- TlScSe2 [R-3m]: r2SCAN total magnetic moment per atom 0.00 μB/atom
- SrAlSiN3 [P2_1]: r2SCAN powder SHG coefficient 2.17 pm/V, largest second-harmonic generation d coefficient for all-parallel polarisations 4.56 pm/V, Miller coefficient 0.048 pm/V
- TiTaC2 [R-3m]: Eliashberg theory (on r²SCAN's linear response, with PBEsol's spin-orbit correction) r2SCAN electronic specific heat coefficient γ, including any spin-orbit correction 4.12 mJ/(mol K²), anisotropic Migdal–Eliashberg critical temperature T_c (r²SCAN, SOC-corrected where applicable) 3.5 K, λ 0.532, T_c from the isotropic Eliashberg equations using r2SCAN with any SOC correction applied 3.2 K, superconducting gap variation across the Fermi surface (r2SCAN, SOC-corrected where applicable) 39 %, London magnetic penetration depth of the defect-free crystal (r2SCAN plus any SOC correction) 39 nm
- Sn7GeO16 [Immm]: r2SCAN electron effective mass m* 0.23 m_0
- C16H12Cl2O4 [P-1]: r²SCAN+rVV10 effective mass of electrons at an angle of 2° to the normal of the (100) plane 4.1 m_0, electron effective mass at 16° from the b axis 12 m_0, electron effective mass at 18° from the normal to the ab plane 23 m_0
- Cs2PbTe2 [Ibam], (001)-plane biaxial strain: +2.4%: r2SCAN volume 53.3 Å3/atom
- NiSO4 [Cmcm]: r²SCAN+U magnetisation μ_0M 0.00 T, energetic preference for ferromagnetism over the lowest-lying alternative ordering -10 meV per magnetic atom
- thortveitite-type scandium pyrogermanate, Sc 2p XPS peak, reference: scandium, in space group 194: r2SCAN binding energy with respect to the top of the valence band 398.90 eV, ΔBE 0.60 eV, core-level binding energy shift due to initial-state effects -2.23 eV, screening contribution to ΔE_B 2.84 eV
- non-crystalline Si:H (79 at.% Si and 21 at.% H, 2.191 g/cc): r²SCAN with HSE06's shift (remark: a learned potential made the glass; this method failed a lab check: refractive index) real part of the refractive index at 633 nm 3.891
- TaNbAuC [R-3m]: r2SCAN volume 14.9 Å3/atom
- Fm-3m YSb(100) on Fm-3m GdSb(100): r²SCAN+rVV10 work per unit area to separate the interface into two free surfaces 1.50 J/m2, shortest distance across the interface 3.10 angstrom, contact potential -0.02 eV
- MgPd3In3 [R-3m], Ag_In center, substitution level 1/12: r²SCAN+SOC average DOS within approximately ±0.4 eV of the Fermi level 0.370 states/eV per atom
- ScTi5Zn6 [C2/m]: r2SCAN average net Bader charge per Sc atom 1.42 e, average net Bader charge per Ti atom 1.05 e, average net Bader charge per Zn atom -1.11 e
- Hf2MnAl3 [R-3m]: r2SCAN maximum local magnetic moment 3.25 μ_B, magnetisation μ_0M 0.00 T, absolute DOS spin polarization at E_F 0.00 %, energetic preference for ferromagnetism over the lowest-lying alternative ordering -8 meV per magnetic atom
- Ca3Ni6Zn2 [Im-3m]: r2SCAN absorptive part of the interband relative permittivity at 3 eV 10, absorptive part of the interband relative permittivity at 5 eV 3.9
- Hf2Ga [I4/mmm], cell parameters taken from Ti2Ga: HSE06 calculated E_gap 0.00 eV; vs lab value: unstrained Hf2Ga (C16 (Al2Cu type), I4/mcm): band gap = 0 eV (a metal, no gap)